Simulation summary

At the r²SCAN level, Cs4F12Pb3Tl (No. 229) shows a reflectance (450 nm) of 6 %, a reflectance (550 nm) of 5 %, a reflectance (633 nm) of 3 % and a reflectance (650 nm) of 3 %. At the PBEsol level, AgTl2AsTe2 (I-4m2) shows a formation energy of 0.01 eV per atom. At the r²SCAN+U+rVV10 level, Co3O2(TeO3) (P-1) shows an energy above competing phases of 53 meV/atom. According to r²SCAN+rVV10, nickel disulfide (NiS2) (No. 166) has a resistivity times mean free path along worst axis of 43.3 ×10⁻¹⁶ Ω m². According to r²SCAN+U, CuFO3Sb (No. 2) has a Neel temperature of 8.4 K, a mean field temperature of 29 K, a Curie Weiss temperature of -39 K, a magnon bandwidth of 14 meV, a fastest magnon speed of 6.8 km/s and a slowest magnon speed of 1.3 km/s. According to r²SCAN, Ni4PdPt3Sn8 (No. 107) has a density of states within about 0.4 eV of the Fermi level of 0.361 states/eV per atom. According to r²SCAN with spin–orbit coupling, Ga2MnNi2 (No. 164) has an orbital moments (spins along c, Ni) of 0.005 μB and an orbital moments (spins along a, Ni) of 0.006 μB. According to HSE06, GaGd7NbO32V7 (No. 8) has a formation energy of -2.97 eV per atom. At the r²SCAN+rVV10 level, a small hole polaron in Cl6Cs2LiSc (No. 166) shows a trapping energy of 0.81 eV, a level above valence band of 2.53 eV and a distortion energy of 1.72 eV. At the r²SCAN+rVV10 level, germanium disulfide (GeS2) (No. 137) (at 300 K) shows a median speed (heat carriers along the best direction) of 3.5 km/s and a median lifetime (heat carriers along the best direction) of 13 ps. According to r²SCAN, Mg2O6SrTe (No. 148) (at 10 GPa) has a static dielectric constant of 10.4. At the PBEsol level, Ag3Cu2In (No. 187) shows a bulk modulus of 111 GPa. At the r²SCAN+rVV10 level, As4Au2La3 (No. 12) shows a unscreened plasma energy of free electrons of 2.23 eV, a least unscreened plasma energy over polarisations of 1.61 eV, a lowest plasmon of 13.26 eV, a sunlight absorbed by an opaque piece of 56 %, a daylight through a 10 nm film of 28 % and a width of hyperbolic range of 0.00 eV. At the r²SCAN+U level, groatite (CaH2Mn2NaO12P3) shows a distance to the next valence band of its spin of 0.00 eV. According to r²SCAN with HSE06 band edges, a Ge self-interstitial in GeMgSr (No. 62) (in the growth that favours it most) has a formation energy with Fermi level in mid gap of 2.33 eV. According to r²SCAN+rVV10, the (01-14) face of STe2Zn3 (No. 156) has a surface energy of 0.42 J/m². According to r²SCAN+rVV10 with HSE06 band edges, a hafnium oxide (001) (P4_2/nmc)/HZO (001) (P-1) [baddeleyite (001)] junction has a valence offset (film less substrate) of -0.46 eV and a conduction offset (film less substrate) of 0.48 eV. According to HSE06, the (10-11) face of BaFe2H6 (No. 191) (6.2 Å film) has a density of states within about 0.2 eV of the Fermi level of 0.078 states/eV per atom, a spin polarisation near the Fermi level of 35.35 % and a largest spin moment on one atom of 2.898 μB. According to PBEsol, Ag4In2SnSb (Pm) has a volume of 21.2 Å³ per atom. According to HSE06, AgGeMg2Se4 (No. 121) has a sizes of the largest moments within atomic spheres (Ge) of 0.15 μB and a sizes of the largest moments within atomic spheres (Se) of 0.11 μB. At the r²SCAN level, TaNbPd4 (Pmmm) shows a colour CIELAB (L*) of 77, a colour CIELAB (a*) of 2, a colour CIELAB (b*) of 0.00 and a colour CIELAB (C*) of 2. According to r²SCAN+rVV10, Rb3PaPu2Te6 (C2/m) has a sizes of spin moments (with spin-orbit coupling, Pa) of 1.09 μB, a sizes of spin moments (with spin-orbit coupling, Pu) of 5.04 μB and a net spin moment (with spin-orbit coupling) of 11.62 μB per formula unit. According to r²SCAN+U+rVV10, Cl6Rb3V (No. 15) has an elastic constant (C11) of 40.2 GPa, an elastic constant (C12) of 18.8 GPa, an elastic constant (C13) of 15.0 GPa, an elastic constant (C22) of 32.6 GPa, an elastic constant (C23) of 12.9 GPa and an elastic constant (C33) of 32.4 GPa. At the r²SCAN+rVV10 level, Ra2AcAg5S6 (C2/m) shows a formation energy of -1.23 eV per atom. According to r²SCAN, CaPt4Zn8 (I4/mmm) has a formation energy of -0.55 eV per atom. At the r²SCAN level, CaIr2Ti (No. 123) shows a formation energy of -0.70 eV per atom. According to r²SCAN, Ga4NiPdSc2 (No. 38) has a states at the Fermi level per eV per atom of its element (Sc 3d) of 0.69, a states at the Fermi level per eV per atom of its element (Ni 3d) of 0.35, a states at the Fermi level per eV per atom of its element (Pd 4d) of 0.14, a states at the Fermi level per eV per atom of its element (Ga 4s) of 0.023 and a states at the Fermi level per eV per atom of its element (Ga 4p) of 0.24. At the r²SCAN level, Sr2MgMoN4 (Pmmn) (remark: elastically unstable) shows an elastic constant (C11) of 184 GPa, an elastic constant (C12) of 43.9 GPa, an elastic constant (C13) of 46.4 GPa, an elastic constant (C22) of 167 GPa, an elastic constant (C23) of 75.8 GPa and an elastic constant (C33) of 186 GPa. At the r²SCAN level, AlPd5Sn (No. 123) shows an absorption of a small sphere in water (400 to 700 nm) of 20 μm²/μm³ and an absorption of a small sphere in water (700 to 1350 nm) of 4.1 μm²/μm³. According to r²SCAN, Mo2Nb3W3 (No. 71) has an interband ε2 (3 eV) of 22 and an interband ε2 (5 eV) of 23. At the r²SCAN level, EuMoN2O (No. 1) shows an electrons per atom (filled shells, O 2p) of 4.9, a band centre from the Fermi level (filled shells, O 2p) of -4.43 eV, an electrons per atom (filled shells, N 2p) of 3.9 and a band centre from the Fermi level (filled shells, N 2p) of -4.11 eV. According to r²SCAN+rVV10, AsBiSb (No. 12) has an electrons per atom (filled shells, Bi 6s) of 1.9, a band centre from the Fermi level (filled shells, Bi 6s) of -11.18 eV, an electrons per atom (filled shells, Bi 6p) of 2.9, a band centre from the Fermi level (filled shells, Bi 6p) of -3.35 eV, an electrons per atom (filled shells, Sb 5s) of 1.8 and a band centre from the Fermi level (filled shells, Sb 5s) of -9.55 eV.